Calculated properties

| Compound | Symmetry | Case | experiment | Method | Remark | Result |
|---|---|---|---|---|---|---|
| YAg2ScO4 | P-3m1 | - | - | r²SCAN | - | Ag–O nearest-neighbor distance 2.07 angstrom; Sc–O nearest-neighbor distance 2.16 angstrom; Y–O nearest-neighbor distance 2.24 angstrom |
| HfTi2SiC4 | P3m1 | -0.8% biaxial strain in the (0001) plane | - | PBEsol | doubtful | one-third of the trace of the high-frequency dielectric tensor 18.17; isotropically averaged refractive index n(λ → ∞) 4.263 |
| Cs2Pt3S4 | Fmmm | holes | - | HSE06 with spin–orbit coupling | - | 600 K Seebeck coefficient when doped to 1e+18 carriers per cubic centimeter 684 uV/K; 600 K Seebeck coefficient when doped to 1e+19 carriers per cubic centimeter 486 uV/K; 600 K Seebeck coefficient when doped to 1e+20 carriers per cubic centimeter 295 uV/K; 600 K Seebeck coefficient when doped to 1e+21 carriers per cubic centimeter 130 uV/K |
| TlPbVBr6 | P312 | - | - | r2SCAN+U+rVV10 | - | effective valence band density of states (300 K) 2.7e+20 cm^-3; ΔE to next VB (same spin) 0.09 eV; ΔE to VB top of opposite spin 0.24 eV |
| γ-manganese tetraphosphide | - | Se-for-P substitution, 4a site (0.2, 0.25, 0.44), most favorable growth conditions for the defect | - | r2SCAN with HSE06 band edges | further charges may be stable | energy of formation for net charge +1 with the electron chemical potential at the VBM 0.31 eV; energy of formation for net charge 0 with the electron chemical potential at the VBM 1.46 eV |
| La2CF2 | P-3m1 | - | - | r²SCAN | - | rigidity modulus 48.9 GPa; Young's modulus of elasticity 126 GPa; Poisson's ratio 0.29; crystal density 5.97 g/cc; modulus of hydrostatic compression 101 GPa; universal anisotropy index A^U 0.06 |
| (110) CaY2Cu surface | P4/mmm | thickness t = 7.4 Å | - | r²SCAN | - | surface formation energy 0.82 J m-2 |
| Mo2SeS3 | P3m1 | Mo vacancy, site 1b at 1/3 2/3 0.49 | - | r2SCAN+rVV10 with HSE06 band edges | - | no-phonon line energy for electron trapping by the defect in charge state 0 0.60 eV; Franck-Condon shift dFC for capture of an electron by a center of charge 0 0.08 eV; average phonon energy for electron capture in charge state 0 23 meV; HR factor S, lower limit (e⁻ capture, charge state 0) 3.6; classical barrier for electron capture by multiphonon emission at a center of charge 0 0.81 eV; luminescence band maximum for radiative capture of an electron by the defect with charge 0 0.52 eV |
| ordered Sn0.25Si0.75 | P-4m2 | - | - | r²SCAN | - | lattice constant a 4.034 angstrom; lattice constant c 5.758 angstrom; crystal density 3.596 g/cc; mean NN distance 2.440 angstrom |
| ZrCuSi2 | P4/nmm | - | - | r²SCAN | - | density of states N(E) averaged over approximately EF ± 0.4 eV 0.339 states/eV per atom |
| Ca2Au3Al4Sn | P-4m2 | - | - | r²SCAN | - | λ_dip (reflectance) 420 nm; reflectance at the dip 52 % |
| La4Pt9Ga24 | C2/m | - | - | r²SCAN | - | crystal density 10.07 g/cc; formation energy with respect to competing phases -14 meV atom⁻¹; E_coh per atom 4.43 eV/atom; density of states at the Fermi energy 0.19 per eV per atom |
| AgCu2O4 | I41/a | - | - | r²SCAN | - | crystal density 6.65 g/cc; formation energy with respect to competing phases 59 meV atom⁻¹; E_coh per atom 3.60 eV/atom; density of states at the Fermi energy 0.13 per eV per atom |
| Ti4PN2 | Cmcm | - | - | r²SCAN | metallic, and in good metals electrons carry most of the heat | Pugh's ratio B/G 1.93; longitudinal wave velocity 8.49 km/s; transverse sound velocity 4.70 km/s; mean sound velocity vm 5.23 km/s; θD 684 K; amorphous limit of the lattice thermal conductivity 1.9 W/m·K |
| Sc3Hf5N8 | R-3m | - | - | r²SCAN | - | E_form -2.06 eV/atom |
| Pt5CdAs | P4/mmm | - | - | r²SCAN | - | real dielectric function ε1(633 nm) -8.2; imaginary part of the dielectric function at 633 nm 34 |
| RePCl9 | P-1 | - | - | r2SCAN+rVV10 | - | elastic constant C24 -0.3 GPa; elastic constant C25 0.9 GPa; elastic constant C26 -1.7 GPa; elastic constant C34 2.9 GPa; elastic constant C35 2.6 GPa; elastic constant C36 1.9 GPa |
| MgHf4N5 | I4/m | - | - | r²SCAN | - | E_form -1.83 eV/atom |
| FeTe | I-4m2 | - | FeTe (P4/nmm): ordered moment = 2.3 μB (for Fe, approximate) | r²SCAN | the magnetic order is undecided | highest magnetic moment on any atom 3.27 μB; saturation magnetic polarisation Js 0.00 T |
| Tl2VCl4 | I4/mmm | - | - | r2SCAN+U+rVV10 | - | V–Cl nearest-neighbor distance 2.45 angstrom; Tl–Cl nearest-neighbor distance 3.12 angstrom |
| C12H9ClN4Pt | C2/c | - | - | r2SCAN+rVV10 | - | conduction-band effective mass 3° off the bc-plane normal 1.9 m_0; electron effective mass along a direction 3° from [001] 5.0 m_0 |
| ordered Hf0.5Ti0.5S2 | C2/m | - | - | r2SCAN+rVV10 | - | rms atomic displacement of hafnium per Cartesian direction at 0 K 0.035 angstrom; rms atomic displacement of titanium per Cartesian direction at 0 K 0.053 angstrom; rms atomic displacement of sulfur per Cartesian direction at 0 K 0.049 angstrom |
| Ni8CoGe7Te8O48 | P312 | - | - | r2SCAN+U | - | rigidity modulus 82 GPa; Young's modulus of elasticity 211 GPa |
| Ba3CoO4 | C2/c | - | - | r2SCAN+U | - | E above hull 17 meV atom⁻¹; crystal density 5.96 g/cc |